Simulation summary

Formula & Symmetry & System & Theory & Maximum long-time d-shell magnetic moment in the paramagnetic phase [μB] & Maximum equal-time d-shell moment [μB] & Mass enhancement m*/m \\
\hline
orthorhombic AlCoRu & Cmcm, #63 & (001) plane strained biaxially by -1.6% & PBEsol+DMFT & 1.010 & 1.675 & 2.317 \\